At the hybrid DFT (HSE06) level, rhombohedral Pd₃ZnY₂ (R3̄m) shows an electronic DOS in a window of about ±0.2 eV centered on the Fermi energy of 0.416 states/eV per atom, a shear modulus (VRH average) of 38.31 GPa, an isotropic Young's modulus in the Voigt–Reuss–Hill (VRH) scheme of 102.7 GPa, an elastic modulus C11 of 175.3 GPa, an elastic modulus C12 of 61.40 GPa and an elastic modulus C13 of 72.84 GPa.
According to r2SCAN+SOC, n-type conduction in triclinic C₆H₁₀N₃O₆PZn (P1̄) (remark: The electrons are so heavy that they may hop rather than move in bands, which the calculation assumes) has a thermoelectric power (TEP) at 900 K with doping of 1e+18 per cubic centimetre of -786 uV/K, a thermoelectric power (TEP) at 900 K with doping of 1e+19 per cubic centimetre of -588 uV/K, a thermoelectric power (TEP) at 900 K with doping of 1e+20 per cubic centimetre of -389 uV/K and a thermoelectric power (TEP) at 900 K with doping of 1e+21 per cubic centimetre of -190 uV/K.
According to DFT (r2SCAN), X2-scandium monosilicate (at T = 300 K) has a percentage ratio of third-order to harmonic forces under classical thermal sampling of 13, a four-phonon scattering as a percentage of all scattering of heat-carrying phonons of 9 and a 100 × κC/(κP + κC) of 24.
According to DFT (r2SCAN), tetragonal ZnCo₂Zr (P4/mmm) has an imaginary part of the interband dielectric function at 0.5 eV of 56, an imaginary part of the interband dielectric function at 0.75 eV of 61, an imaginary part of the interband dielectric function at 1 eV of 46, an imaginary part of the interband dielectric function at 1.25 eV of 32, an imaginary part of the interband dielectric function at 1.5 eV of 29 and an imaginary part of the interband dielectric function at 2 eV of 27.
According to r2SCAN+U shifted to the HSE06 gap, TlUBr5 (C2/c) has a lowest photon energy with direct absorption coefficient α_dir ≥ 1 μm⁻¹ of 3.48 eV, a calculated energy difference ΔE (absorption onset minus band gap) of 0.35 eV, a lowest photon energy with direct absorption coefficient α_dir ≥ 10 μm⁻¹ of 3.85 eV, a direct optical absorption coefficient α at λ = 589 nm of 0.00 per μm and a maximum theoretical PV efficiency for a 0.5-micrometer-thick absorber (direct absorption only) of 1.2 %.
According to DFT (r2SCAN), ZrTe₃ on an AlP(001) substrate has an interfacial energy of 0.63 J/m^2.
At the HSE06+SOC level, rhombohedral As₂Te₂Se (R3̄m) shows a thermopower of the undoped material at 600 K assuming DOS-proportional scattering of -478 uV/K and a thermopower of the undoped material at 900 K assuming DOS-proportional scattering of -311 uV/K.
According to r2SCAN+rVV10, RaFe2Se4 (I4/m) (at 300 K) has a frequency below which phonons contribute 50% of κL in 100 nm grains of 87 cm⁻¹ and a frequency below which phonons contribute 90% of κL in 100 nm grains of 275 cm⁻¹.
At the SCAN level, Cr2RhO6 (Cmmm) shows a calculated band gap of 0.00 eV.
At the DFT (r2SCAN) level, the (100) surface plane of orthorhombic Mo₂WGe₆ (Fmmm) (film 7.0 angstroms in thickness) shows a surface energy σ of 1.81 J/m^2.
At the r2SCAN+rVV10 level, monoclinic SnZrS₂Se₂ (C2/m) shows an enthalpy of formation of -1.03 eV/atom.
According to r2SCAN+U shifted to the HSE06 gap, trigonal UInTlCl₆ (P3̄1c) has a calculated energy difference ΔE (absorption onset minus band gap) of 0.69 eV, a lowest photon energy with direct absorption coefficient α_dir ≥ 10 μm⁻¹ of 5.06 eV, a direct optical absorption coefficient α at λ = 589 nm of 0.00 per μm and a maximum theoretical PV efficiency for a 0.5-micrometer-thick absorber (direct absorption only) of 2.7 %.
At the DFT (r2SCAN) level, trigonal In₂ZrHf₃ (P3̄m1) shows a mass density of 10.90 g/cm^3, a nearest-neighbor distance averaged over all atoms of 2.929 Å, a unit-cell edge length a of 5.005 Å, a lattice constant c of 6.012 Å, a mean Zr–neighbor distance (11 nearest neighbors) of 3.212 Å and a mean Hf–neighbor distance (11 nearest neighbors) of 3.143 Å.
According to DFT (r2SCAN), tetragonal In₁₄ZnMg (P4/mmm) has a density of states at the Fermi level of 0.36 per eV per atom.
At the PET-MAD-S 1.6 (machine-learned potential) level, tetragonal PdPt₅Nb₄ (P4/mmm) shows a shear modulus (VRH average) of 97.50 GPa, an isotropic Young's modulus in the Voigt–Reuss–Hill (VRH) scheme of 252.4 GPa, an elastic modulus C11 of 354.6 GPa, an elastic modulus C12 of 90.72 GPa, an elastic modulus C13 of 152.6 GPa and an elastic modulus C33 of 344.1 GPa.
At the DFT (r2SCAN) level, Hf2CoRu5B2 (P4/mbm) shows a N(EF) with SOC of 0.41 per eV per atom and an atomization energy per atom with SOC of 6.52 eV/atom.
At the DFT (r2SCAN) level, monoclinic PdCoHf₂ (C2/m) shows a plasma frequency of 2.47 eV, a root mean square (RMS) electron velocity on the Fermi surface of 3.04 ×10⁵ m/s, a ρ0λ product of 26.3 ×10⁻¹⁶ Ω m², a minimum plasma frequency of 2.20 eV, a largest intraband plasma frequency of 2.72 eV and a ρλ along the most favorable axis of 22.0 ×10⁻¹⁶ Ω m².
At the DFT (r2SCAN) level, V_Te⁰ in triclinic Y₂CuS₂O₁₄Te₂ (P1̄) (tellurium-rich environment) shows an E_f of 6.24 eV.
According to hybrid DFT (HSE06), monoclinic TaMoAs₃ (C2/m) has an electronic DOS in a window of about ±0.4 eV centered on the Fermi energy of 0.332 states/eV per atom.
According to DFT (PBEsol), Sn5GeSi3C (Cm) (at 1 GPa) (remark: without LO-TO splitting) has an ω_max(Γ) of 550 cm⁻¹.
At the r2SCAN+rVV10 level, monoclinic C₂H₆N₄S (C2/c) shows an E above hull of 34 meV per atom, a cohesive energy Ec of 4.20 eV/atom and a mass density of 1.63 g/cm^3.
At the DFT (r2SCAN) level, monoclinic In₂Bi₅O₁₂ (C2/m) shows a total spin magnetic moment with spin-orbit coupling of 0.98 μB per formula unit.
At the DFT (r2SCAN) level, tetragonal GaNi₁₄W (P4/mmm) shows an E above hull of 40 meV per atom, a cohesive energy Ec of 4.80 eV/atom, a mass density of 10.2 g/cm^3 and a formation energy per atom including spin-orbit coupling of -0.052 eV/atom.
According to r2SCAN+U shifted to the HSE06 gap, rhombohedral MoV₂TaO₆ (R3) has a static refractive index n(0) of 2.49, a clamped-ion dielectric permittivity ε(∞) of 6.18, a 589 nm refractive index of 2.88, a Δn (long-wavelength limit) of 0.057, a birefringence at 589 nm of 0.023 and a lowest photon energy with direct absorption coefficient α_dir ≥ 1 μm⁻¹ of 2.23 eV.